Task: estimate the r2SCAN result for tetragonal Co1 Ni1 Si4 (P4/mmm, No. 123).
Answer: resistivity at 300 K of a square wire 8 nm wide in r2SCAN, with any correction for spin-orbit coupling 23.4 μΩ cm, Drude lifetime of the electrons at 300 K in r2SCAN, with any correction for spin-orbit coupling 22.6 fs, phonon-limited resistivity at 77 K by Ziman's formula in r2SCAN, with any correction for spin-orbit coupling 0.50 μΩ cm, plasma energy in r2SCAN, with any correction for spin-orbit coupling 5.85 eV, rise of the phonon-limited resistivity with temperature at 300 K in r2SCAN, with any correction for spin-orbit coupling 0.429 % per K and ratio of the highest to the lowest resistivity by direction in r2SCAN, with any correction for spin-orbit coupling 1.14

Task: estimate the r2SCAN result for orthorhombic Ge1 Si1 Ti1 (Cmcm, No. 63).
Answer: resistivity at 300 K of a square wire 8 nm wide in r2SCAN, with any correction for spin-orbit coupling 35.2 μΩ cm, Drude lifetime of the electrons at 300 K in r2SCAN, with any correction for spin-orbit coupling 25.8 fs, phonon-limited resistivity at 77 K by Ziman's formula in r2SCAN, with any correction for spin-orbit coupling 1.68 μΩ cm, plasma energy in r2SCAN, with any correction for spin-orbit coupling 3.04 eV, rise of the phonon-limited resistivity with temperature at 300 K in r2SCAN, with any correction for spin-orbit coupling 0.413 % per K and ratio of the highest to the lowest resistivity by direction 3.24

Task: estimate the r2SCAN result for ScRh6SiP3 (P-6).
Answer: resistivity at 300 K of a square wire 8 nm wide in r2SCAN, with any correction for spin-orbit coupling 135.0 μΩ cm, Drude lifetime of the electrons at 300 K in r2SCAN, with any correction for spin-orbit coupling 5.8 fs, phonon-limited resistivity at 77 K by Ziman's formula in r2SCAN, with any correction for spin-orbit coupling 25.98 μΩ cm, plasma energy in r2SCAN, with any correction for spin-orbit coupling 2.27 eV, rise of the phonon-limited resistivity with temperature at 300 K in r2SCAN, with any correction for spin-orbit coupling 0.368 % per K and ratio of the highest to the lowest resistivity by direction 1.76

Task: estimate the r2SCAN result for orthorhombic In4 Rh3 Ru1 (Cmmm, No. 65).
Answer: resistivity at 300 K of a square wire 8 nm wide in r2SCAN, with any correction for spin-orbit coupling 37.1 μΩ cm, Drude lifetime of the electrons at 300 K 65.3 fs, phonon-limited resistivity at 77 K by Ziman's formula in r2SCAN, with any correction for spin-orbit coupling 0.73 μΩ cm, plasma energy in r2SCAN 4.12 eV, rise of the phonon-limited resistivity with temperature at 300 K in r2SCAN, with any correction for spin-orbit coupling 0.357 % per K and ratio of the highest to the lowest resistivity by direction in r2SCAN, with any correction for spin-orbit coupling 1.25

Task: estimate the r2SCAN result for cubic Al1 Ca2 Li1 (Fm-3m, No. 225).
Answer: resistivity at 300 K of a square wire 8 nm wide in r2SCAN, with any correction for spin-orbit coupling 81.9 μΩ cm, Drude lifetime of the electrons at 300 K in r2SCAN, with any correction for spin-orbit coupling 11.8 fs, phonon-limited resistivity at 77 K by Ziman's formula in r2SCAN, with any correction for spin-orbit coupling 8.44 μΩ cm, plasma energy in r2SCAN, with any correction for spin-orbit coupling 2.73 eV, rise of the phonon-limited resistivity with temperature at 300 K in r2SCAN, with any correction for spin-orbit coupling 0.364 % per K and ratio of the highest to the lowest resistivity by direction in r2SCAN, with any correction for spin-orbit coupling 1.00